First-principles data

r2SCAN gives La7Bi [Fm-3m] a mean net atomic charge of La from Bader analysis of 0.24 e and a mean net atomic charge of Bi from Bader analysis of -1.67 e.
r2SCAN predicts that the Pd-Zr-Sn compound Pd₂ZrSn [No. 225] has a mean net atomic charge of Pd from Bader analysis of -0.92 e, a mean net atomic charge of Zr from Bader analysis of 1.69 e and a mean net atomic charge of Sn from Bader analysis of 0.14 e.
r2SCAN gives the strontium indium niobium oxide Sr₂InNbO₆ [No. 12] a mean net atomic charge of Sr from Bader analysis of 1.63 e, a mean net atomic charge of In from Bader analysis of 1.98 e, a mean net atomic charge of Nb from Bader analysis of 2.86 e and a mean net atomic charge of O from Bader analysis of -1.35 e.
r2SCAN gives Ca2GeS4 [P21] a mean net atomic charge of Ca from Bader analysis of 1.56 e, a mean net atomic charge of Ge from Bader analysis of 1.41 e and a mean net atomic charge of S from Bader analysis of -1.13 e.
r2SCAN predicts that the La-Ru-Rh-In compound La₆RuRhIn₂ [No. 148] has a mean net atomic charge of La from Bader analysis of 1.18 e, a mean net atomic charge of Ru from Bader analysis of -1.67 e, a mean net atomic charge of Rh from Bader analysis of -1.65 e and a mean net atomic charge of In from Bader analysis of -1.88 e.
r2SCAN+rVV10 gives the Fr-Pb-Bi compound Fr₂PbBi₂ [No. 12] a mean net atomic charge of Fr from Bader analysis of 0.67 e, a mean net atomic charge of Pb from Bader analysis of -0.02 e and a mean net atomic charge of Bi from Bader analysis of -0.66 e.
r2SCAN gives the sodium calcium aluminum phosphide Na₃Ca₃AlP₄ [No. 186] a mean net atomic charge of Na from Bader analysis of 0.81 e, a mean net atomic charge of Ca from Bader analysis of 1.42 e, a mean net atomic charge of Al from Bader analysis of 2.12 e and a mean net atomic charge of P from Bader analysis of -2.21 e.
r2SCAN+U predicts that VO₂Te [No. 12] has a mean net atomic charge of V from Bader analysis of 1.82 e, a mean net atomic charge of O from Bader analysis of -1.29 e and a mean net atomic charge of Te from Bader analysis of 0.76 e.